First-principles data

Task: estimate the PBEsol result for LiMg2AlO4 (space group I-42m).
Answer: unit cell volume 177.6 Å³, number of atoms in the cell 16 and volume per atom 11.10 Å³